DFT results

According to r2SCAN, a (101) slab of Ir<sub>3</sub>O<sub>8</sub>Ru (space group Immm) (top layer Ru, then O) has a vacuum work function of 4.09 eV.

At the Boltzmann equation in r²SCAN+rVV10 level, HfSe<sub>2</sub> (hafnium diselenide) (space group P-3m1) (temperature: 300) shows an average κ<sub>lat</sub> (r2SCAN+vdW, 300 K) of 8.33 W m-1 K-1, a lowest principal lattice thermal conductivity at 300 K from the phonon Boltzmann equation with r2SCAN force constants of 2.19 W m-1 K-1, a max/min LTC anisotropy at 300 K (DFT-r2SCAN + BTE) of 5.20, an average relative linewidth ⟨Γ/ω⟩ at 300 K from the r2SCAN phonon Boltzmann equation of 2.76 % and a relative coherence contribution to the lattice thermal conductivity at 300 K (BTE, r2SCAN) of 0.84 %.

At the r²SCAN+rVV10 level, Bi<sub>2</sub>Te<sub>3</sub>(0001) (R-3m) with a SiGe(110) (F-43m) overlayer shows a work of interfacial separation of 0.61 J/m2 and a shortest interatomic distance across the interface of 2.59 angstrom.

According to r2SCAN, Ge replacing Al, Ga or In at the interface of In<sub>0.5</sub>Al<sub>0.5</sub>P grown on (001) In<sub>0.5</sub>Ga<sub>0.5</sub>P (sheet concentration of 0.78×10¹⁴ atoms/cm²) has an impurity segregation energy (interface minus bulk In<sub>0.5</sub>Ga<sub>0.5</sub>P) of 0.01 eV and an impurity segregation energy (interface minus bulk In<sub>0.5</sub>Al<sub>0.5</sub>P) of 0.00 eV.

At the r²SCAN+rVV10 level, AsCdISr (space group R-3m) shows a number of electrons in occupied 5p states per I atom of 5.7 and a centre of gravity of the occupied I 5p states with respect to the top of the valence band of -2.29 eV.

At the r2SCAN level, Hf4CoPd (space group P4/mcc) shows a DOS(E<sub>F</sub>) of 0.93 per eV per atom.

According to r²SCAN+U, CaF<sub>6</sub>Mo (space group C2/m) has a m<sub>e</sub>* (DOS) of 7.0 m₀, an effective density of states in the conduction band at 300 K of 4.6e+20 cm^-3, an energy separation to the next conduction band of the same spin of 1.07 eV, a m<sub>dh</sub>* of 40 m₀, an effective density of states in the valence band at 300 K of 6.3e+21 cm^-3 and an energy separation to the next valence band of the same spin of 0.00 eV.

According to r²SCAN+rVV10 shifted to the HSE06 gap, Na<sub>4</sub>Pu<sub>3</sub>ScSe<sub>8</sub> (space group R-3m) has a long-wavelength refractive index of 2.45, an ion-clamped dielectric constant of 5.99, a RI at 589 nm of 2.95, a double refraction at long wavelengths of 0.290, a birefringence Δn at 589 nm of 0.769 and a direct absorption onset at α = 1 μm⁻¹ of 2.01 eV.